DFT results

With MS2, we obtain for CuAu-ordered GaInP2 a volume of the unit cell of 92.27 Å³ and a number of atoms in the cell of 4. Calculations on CrFeIr2 in Pmmm with TM (remark: doubtful: it relaxed to a cell whose proportions differ from the given one's by over 8%) yield a conventional cell volume of 51.40 Å³, a number of formula units Z of 1 and a volume per atom of 12.85 Å³. With PBEsol, we obtain for Mo3TiC2Ge2 in P3m1 a unit cell volume of 104.0 Å³, a number of formula units Z of 1 and a volume per atom of 13.00 Å³. Calculations on SnTeS4 in C2/m with r2SCAN+D3(BJ) yield a volume of the conventional unit cell (Z = 2) of 286.1 Å³. With PBEsol, we obtain for TiMoSi2 in Immm a unit cell volume of 112.7 Å³ and a number of atoms in the cell of 8. Calculations on RbCN in Pmmn with HSE06 yield a volume of the conventional unit cell (6 atoms) of 161.2 Å³ and a volume per atom of 26.86 Å³. With r2SCAN+D3, we obtain for Sm2Mn3Sb4S12 in C2/m (remark: D3 may have made this false) a conventional cell volume (Z = 2) of 902.6 Å³. Calculations on rhombohedral chromium(III) chloride with rVV10 yield a unit cell volume (hexagonal axes, Z = 6) of 532.5 Å³ and a volume per atom of 22.19 Å³.